When triclinic C18H20Ag2N4O6S2 in P-1, triclinic is calculated with r2SCAN+rVV10 shifted to the HSE06 gap, the energy at which direct absorption first reaches 1 per micrometre is 3.87 eV, the theoretical onset–gap separation (E_onset − E_gap) is 0.22 eV, the energy at which direct absorption first reaches 10 per micrometre is 4.78 eV, the direct absorption coefficient at 589 nm is 0.00 per μm and the ideal PCE at 0.5 μm absorber thickness (direct transitions only) is 0.3 %.

When K9Eu3Si12O32F2 in P-1 is calculated with HSE06, the theoretical Eg (direct) is 4.07 eV.

We ran PET-OMat-S+D3(BJ) (machine-learned potential) on tetragonal Rb2TiCl4Br2 in I4/mmm, tetragonal ((001)-plane biaxial strain: +2.4%) and found that its minimum optical phonon frequency ω_min at the Γ point (imaginary modes negative) is 22.23 cm⁻¹.

We ran r2SCAN on PrCuCd in P-62m and found that its Bader volume averaged over Pr sites is 22.5 Å^3, its Bader volume averaged over Cu sites is 20.8 Å^3 and its Bader volume averaged over Cd sites is 24.5 Å^3.

We ran r2SCAN+U+rVV10 on CdCoBr4 in C2221 and found that its electron effective mass me* along the a direction is 5.6 m₀, its effective mass of electrons along the crystallographic b axis is 11 m₀ and its effective electron mass in the c direction is 25 m₀.

When SnPtO4 in P2/m is calculated with RPA@r2SCAN (remark: doubtful: it includes the strain energy of another functional's geometry), the E_form is -1.20 eV per atom.

We ran r2SCAN on orthorhombic Cu2SiSeS2 in Imm2, orthorhombic and found that its dimensionless Fröhlich coupling strength for electrons is 0.252, its electron polaron binding energy Ep is 10 meV, its electron polaron effective mass is 0.36 m₀, its Fröhlich α (holes) is 0.464, its hole-polaron binding energy Eb is 19 meV and its polaronic hole mass is 1.2 m₀.

When the (Lu_Ti + Ti_Lu) defect complex in pyrochlore Lu2Ti2O7 (charge: 0) is calculated with r2SCAN, the formation energy of a close antisite pair is 1.32 eV.

When cubic IrPdCuAl in F-43m, cubic (uniaxial strain ∥ [110]: +0.5%) is calculated with r2SCAN, the volume is 13.3 Å³/atom.

We ran r2SCAN on cubic HfCoCuAl in F-43m, cubic and found that its DOS at EF with SOC is 0.25 per eV per atom and its cohesion energy calculated with SO coupling is 4.94 eV per atom.

We ran r2SCAN on Ba2Al7Si in P-4m2 and found that its optical reflectivity R at 450 nm is 63 %, its optical reflectivity R at 550 nm is 61 %, its optical reflectivity R at 633 nm is 59 % and its optical reflectivity R at 650 nm is 58 %.

When BaNiIr2 in R3m is calculated with r2SCAN, the theoretical bandgap is 0.00 eV.